DFT-r2SCAN run on Ca3(BO3)2 [R-3c] finished: average sound velocity v_m = 3.81 km s⁻¹, maximum sound velocity over all directions = 8.56 km s⁻¹, slowest speed of sound in any crystal direction = 2.67 km s⁻¹, polycrystalline acoustic impedance = 21.5 MRayl, Cahill minimum thermal conductivity κ_min at 300 K = 1.23 W/(m K)